According to r2SCAN meta-GGA, AuSr (space group P21/m) has a real part of the dielectric function at 633 nm of -6.5 and an ε_2 at 633 nm of 7.4.
According to r2SCAN meta-GGA, Au4SiSr (space group Cmcm) has a real part of the dielectric function at 633 nm of -12 and an ε_2 at 633 nm of 15.